When the silver lead iodide AgPbI3 (P21/m, #11) is calculated with r²SCAN+rVV10, the unit cell volume is 385.6 Å³ and the number of formula units Z is 2.
We ran LDA on kesterite Cu2GeS4Zn (I-4, #82) and found that its unit cell volume is 285.5 Å³ and its number of formula units Z is 2.
When hexagonal CdSe is calculated with PET-OMAD-S (machine-learned potential), the unit cell volume is 112.6 Å³ and the number of atoms in the cell is 4.
When PtMnTe4 (P2/m) is calculated with LDA (remark: not the ground state; doubtful), the unit cell volume is 140.6 Å³, the number of formula units Z is 1 and the volume per atom is 23.44 Å³.
We ran r2SCAN on the barium strontium platinum iodide BaSr3Pt2I2 (Pm, #6) and found that its unit cell volume (8 atoms) is 270.9 Å³.
When Ca4Al6O12Te (I-43m) is calculated with r2SCAN, the unit cell volume is 767.7 Å³ and the number of atoms in the cell is 46.
We ran r2SCAN on HfTa5B4 (P4/m) and found that its unit cell volume (10 atoms) is 128.2 Å³.
We ran r²SCAN+rVV10 on the mercury indium selenide HgIn2Se3 (C2/m, #12) and found that its unit cell volume is 751.0 Å³, its number of atoms in the cell is 24 and its volume per atom is 31.29 Å³.
We ran HSE06 on the lithium hafnium oxide Li2HfO3 (C2/c, #15) and found that its unit cell volume is 240.0 Å³ and its number of atoms in the cell is 24.
When the cadmium zinc oxide Cd4ZnO5 (I-4, #82) is calculated with r2SCAN, the unit cell volume is 305.2 Å³ and the number of formula units Z is 2.
When ordered MgS0.5Te0.5 (P3m1, #156) is calculated with r2SCAN, the unit cell volume (8 atoms) is 222.9 Å³.
We ran r2SCAN on the zirconium titanium oxide Zr2TiO6 (Pbcn, #60) and found that its unit cell volume (Z = 4) is 393.5 Å³.
We ran r²SCAN+D3(BJ) on PdPt3Si4Ti2Zr2 (Fmm2, #42) and found that its unit cell volume (48 atoms) is 845.5 Å³ and its volume per atom is 17.62 Å³.
When As2Cl9Cs3 (P-3m1, #164) is calculated with r2SCAN, the unit cell volume (Z = 1) is 431.0 Å³.
We ran r2SCAN on the scandium chromium carbide ScCr4C4 (I4/m, #87) and found that its unit cell volume is 184.7 Å³ and its number of atoms in the cell is 18.
We ran PBEsol on MgSeTeZn (P3m1, #156) and found that its unit cell volume is 109.1 Å³ and its number of formula units Z is 1.
When the Re-Ni-Al compound Re24Ni4Al (I-43m, #217) is calculated with PBE, the unit cell volume is 868.8 Å³ and the number of atoms in the cell is 58.
When Ru7Nb3O20 (P2/c) is calculated with r2SCAN, the unit cell volume is 647.4 Å³ and the number of atoms in the cell is 60.
When the Fe-Rh-Ga compound FeRh4Ga5 (P4/mmm, #123) is calculated with r2SCAN, the unit cell volume is 133.9 Å³ and the number of formula units Z is 1.
When B2 CuZr is calculated with PBEsol, the unit cell volume (2 atoms) is 33.55 Å³ and the volume per atom is 16.78 Å³.
We ran LDA+SOC on the platinum cadmium silicide Pt5CdSi (P4/mmm, #123) and found that its unit cell volume is 107.9 Å³ and its number of formula units Z is 1.
We ran r2SCAN on the K-Pt-Cu compound KPtCu (Cmcm, #63) and found that its unit cell volume (Z = 4) is 294.2 Å³ and its volume per atom is 24.52 Å³.
When the gallium aluminum antimonide GaAlSb2 (P3m1, #156) is calculated with SevenNet-0+D3(BJ) (machine-learned potential), the unit cell volume is 116.2 Å³ and the number of formula units Z is 1.
We ran rev-vdW-DF2 on HfTiSnS6 (Cm) and found that its unit cell volume is 388.0 Å³, its number of formula units Z is 2 and its volume per atom is 21.55 Å³.